HSE06 predicts that Be on Al's site next to Te on As's site in zinc-blende AlAs (space group F-43m) has a μ_spin(q = 0) of 0 μ_B. HSE06 gives the V_O–Mg_Hf center in ferroelectric orthorhombic HfO2 (remark: the host may rearrange around Mg_Hf–v_O(+2)) a μ_spin(q = +2) of 0 μ_B. HSE06 gives the Ti_Mg–Ga_Mg center in rock-salt MgO a μ_spin(q = +3) of 0 μ_B, a μ_spin(q = +2) of 1 μ_B, a μ_spin(q = +1) of 2 μ_B and a μ_spin(q = -1) of 2 μ_B. HSE06 predicts that the Zn_Al–S_N center in wurtzite AlN has a μ_spin(q = +1) of 1 μ_B and a μ_spin(q = 0) of 0 μ_B.